{"compound": "rock-salt TaC", "space_group": "Fm-3m", "method": "PBE+SOC", "unit cell volume [Å³]": 89.54, "number of atoms in the cell": 8}
{"compound": "Ta2CoAl3", "space_group": "R-3m", "method": "SevenNet-l3i5 (machine-learned potential)", "conventional cell volume (hexagonal axes, 18 atoms) [Å³]": 264.7}
{"compound": "MgO₉V₃", "space_group": "C2/c", "method": "r2SCAN meta-GGA", "volume of the unit cell (52 atoms) [Å³]": 827.3}
{"compound": "NbWO5", "space_group": "C2/m", "method": "r²SCAN+U", "conventional cell volume [Å³]": 387.2, "number of formula units Z": 4}